First-principles data

1. CoCu₈ in I4/mmm: MACE-MPA-0 (machine-learned potential) cell volume V (Z = 2) 214.5 Å³
2. MnP-type nickel monosilicide: RPBE conventional cell volume 100.0 Å³, number of atoms in the cell 8
3. ZrPdGe₂ in P4/nmm: HSE06 volume of the unit cell (8 atoms) 137.4 Å³
4. Ni5AlSiTe2 in I4mm: r2SCAN cell volume V (Z = 2) 265.3 Å³
5. TaMo3As4 in P-6m2: PBEsol cell volume V 129.3 Å³, number of atoms in the cell 8
6. Fe₂Ga in I4/mcm: HSE06 volume of the unit cell (12 atoms) 166.1 Å³
7. Ta₃WO₈ in Cmmm: r2SCAN unit cell volume 278.7 Å³, number of formula units Z 2
8. BaNiZnH₆ in P6̄m2: r2SCAN cell volume V (9 atoms) 92.22 Å³, volume per atom 10.25 Å³
9. Ba₂₄NbMo₇O₄₈ in P1: r2SCAN conventional cell volume (80 atoms) 1303 Å³
10. Si₈P₇N in Cm: PBEsol unit-cell volume 601.3 Å³, number of atoms in the cell 32
11. CuWO₃F₂ in P2₁/m: PBEsol volume of the unit cell (14 atoms) 177.5 Å³
12. Ba₃Zn₅In₂O₁₁ in F4̄3m: r2SCAN volume of the unit cell 2382 Å³, number of formula units Z 8
13. InGaP₂ in P3m1: PBE volume of the conventional unit cell 94.47 Å³, number of formula units Z 1, volume per atom 23.62 Å³
14. Ga₂Al₃PSb₂As₂ in C2: MACE-MPA-0 (machine-learned potential) unit cell volume 1006 Å³, number of atoms in the cell 40, volume per atom 25.15 Å³
15. C₃₈H₅₂N₂Te₂ in P1̄: r²SCAN+D3(BJ) unit cell volume (Z = 1) 838.2 Å³, volume per atom 8.917 Å³
16. HfTi₃Se₈ in C2/m: PET-MAD-S 1.6 (machine-learned potential) unit cell volume (24 atoms) 547.9 Å³
17. TiWCo₃Al₃ in P4̄m2: PBEsol cell volume 103.1 Å³, number of formula units Z 1
18. Li₂BaSi in Pmmn: HSE06 cell volume (Z = 2) 195.9 Å³
19. (Se2S6)(I2) in C2/c: r²SCAN+rVV10 volume of the conventional unit cell 1255 Å³, number of formula units Z 4, volume per atom 31.38 Å³
20. Sc₄O₄(OH)₃F in Pm: r2SCAN cell volume 159.5 Å³, number of atoms in the cell 15
21. ZrTaSnS₆ in P3m1: LDA cell volume V (Z = 1) 181.8 Å³
22. Bi2MgTiO6 in P21/c: r2SCAN cell volume (20 atoms) 241.0 Å³
23. lithium aluminum hexafluoride in Fm3̄m: PBE0 unit cell volume 409.2 Å³, number of formula units Z 4, volume per atom 10.23 Å³
24. rhombohedral dibismuth tritelluride: vdW-DF-cx unit-cell volume (hexagonal axes) 513.6 Å³, number of formula units Z 3
25. LiNiPdSb in P4/nmm: r2SCAN cell volume (Z = 2) 115.6 Å³, volume per atom 14.45 Å³
26. Ca₃Mg₂Zn₉ in Immm: r2SCAN unit cell volume (Z = 2) 537.6 Å³
27. Sr₂LuSbO₆ in C2/m: r2SCAN unit cell volume (20 atoms) 275.0 Å³
28. InSb₃Se₂Te₄ in R3m: LDA unit cell volume (hexagonal axes) 862.7 Å³, number of formula units Z 3, volume per atom 28.76 Å³
29. ThPS in P4/nmm: r2SCAN volume of the unit cell (Z = 2) 129.8 Å³, volume per atom 21.63 Å³
30. HfTi₅N₆ in C2/m: r2SCAN conventional cell volume 237.1 Å³, number of atoms in the cell 24
31. Ba₃P₆N₈O₆ in P3̄: SevenNet-0 (machine-learned potential) volume of the conventional unit cell 311.5 Å³, number of atoms in the cell 23, volume per atom 13.54 Å³
32. Ni₄SiGe in P6̄m2: PET-OMat-S (machine-learned potential) cell volume V (6 atoms) 68.39 Å³